Computed values

K$_{3}$Fe$_{2}$Ge$_{2}$S$_{8}$ (space group No. 2) was studied in r²SCAN, where its unit cell volume (15 atoms) equals 382.0 Å³.
Dy2SF4 (space group Immm) was studied in GGA-PBE, where its unit-cell volume (Z = 2) equals 233.5 Å³.
Ni5Cu2Al (space group Pbam) was studied in r²SCAN, where its unit cell volume equals 174.9 Å³ and its number of formula units Z equals 2.
Within GGA-PBE, La$_{2}$O$_{2}$Se (space group No. 38) is found to have a unit cell volume of 222.3 Å³ and a number of atoms in the cell of 10.
Pd2InGa2 (space group Cm) was studied in GGA-PBEsol, where its volume of the unit cell equals 172.0 Å³ and its number of formula units Z equals 2.
Within rVV10, MgZnPt$_{6}$ intermetallic (space group No. 225) is found to have a unit cell volume of 505.0 Å³, a number of formula units Z of 4 and a volume per atom of 15.78 Å³.
Within r2SCAN+rVV10, half-Heusler YNiSb is found to have a volume of the unit cell of 250.8 Å³ and a number of formula units Z of 4.
Within MACE-MPA-0 (machine-learned potential), HfZrSi$_{2}$O$_{8}$ (space group No. 12) is found to have a unit cell volume (24 atoms) of 248.9 Å³ and a volume per atom of 10.37 Å³.
Within r2SCAN+rVV10, Ca$_{2}$Th$_{3}$ intermetallic (space group No. 164) is found to have a volume of the conventional unit cell (5 atoms) of 173.4 Å³.
indium iron aluminum oxide (In$_{2}$FeAlO$_{6}$) (space group No. 12) was studied in MACE-MPA-0 (machine-learned potential), where its unit cell volume (Z = 2) equals 230.3 Å³.
Cs$_{3}$NiO$_{2}$(CO$_{3}$) (space group No. 2) was studied in r2SCAN+U, where its unit cell volume equals 464.8 Å³ and its number of atoms in the cell equals 20.
MgC2Se2O6F6 (space group R-3) was studied in HSE06+D3, where its unit cell volume (hexagonal axes, Z = 3) equals 736.9 Å³ and its volume per atom equals 14.45 Å³.
Within GGA-PBEsol, bismuth selenide (Bi$_{2}$Se$_{3}$) (space group No. 167) is found to have a cell volume V (hexagonal axes, Z = 6) of 922.6 Å³.
Within r²SCAN, MnGeTe$_{2}$ (space group No. 166) is found to have a unit cell volume (hexagonal axes, 12 atoms) of 309.4 Å³.
Within optB88-vdW, rock-salt TlI is found to have a cell volume (8 atoms) of 344.6 Å³ and a volume per atom of 43.07 Å³.
Within r²SCAN, BaMnSbSe$_{4}$ (space group No. 49) is found to have a conventional cell volume (Z = 4) of 914.8 Å³.
Within vdW-DF-C09, AlN (space group Fm-3m) is found to have a unit cell volume of 67.63 Å³ and a number of atoms in the cell of 8.
Within GGA-PBEsol, KCuC2N2 (space group R-3m) (remark: doubtful: two programs disagree under PBEsol) is found to have a cell volume V (hexagonal axes) of 399.4 Å³, a number of atoms in the cell of 18 and a volume per atom of 22.19 Å³.
Within PBEsol+D3, SiS$_{2}$ (space group No. 15) is found to have a unit cell volume of 275.7 Å³ and a number of atoms in the cell of 12.
Within r2SCAN+rVV10, C$_{12}$H$_{10}$F$_{13}$IN$_{2}$S (space group No. 2) is found to have a conventional cell volume (78 atoms) of 865.0 Å³ and a volume per atom of 11.09 Å³.
Within r²SCAN, Hg$_{3}$ZnS$_{3}$Te (space group No. 160) is found to have a conventional cell volume (hexagonal axes) of 634.4 Å³, a number of atoms in the cell of 24 and a volume per atom of 26.43 Å³.
Within PET-OMat-S (machine-learned potential), Ga3P2As (space group P3m1) is found to have a cell volume V of 130.9 Å³ and a number of formula units Z of 1.
Within GGA-PBEsol, Sc$_{2}$PtPd intermetallic (space group No. 225) is found to have a unit cell volume of 277.4 Å³ and a number of atoms in the cell of 16.
Within rVV10, As$_{2}$O$_{3}$ (space group No. 62) is found to have a unit cell volume of 283.7 Å³ and a number of atoms in the cell of 20.